## GaN, sulfur–fluorine defect pair (S(N)–F(i))
r2SCAN meta-GGA results
remark: the host may rearrange around S_N–F_i(+2)
metastable transition level above valence band (+2/+1): 0.18 eV